Calculations on cubic GeTe (Fm-3m, No. 225) with PBEsol yield a unit-cell volume of 206.3 Å³ and a number of atoms in the cell of 8.
With rSCAN, we obtain for tetragonal Ga1 Hf1 Pd1 Ru1 (I-4m2, No. 119) a unit cell volume (8 atoms) of 124.1 Å³.
With PBEsol, we obtain for orthorhombic HoCoO3 a volume of the conventional unit cell of 199.2 Å³, a number of formula units Z of 4 and a volume per atom of 9.960 Å³.
Calculations on cubic Bi1 Ga4 P3 (P-43m, No. 215) with MACE-MPA-0 (machine-learned potential) yield a unit cell volume (Z = 1) of 190.2 Å³.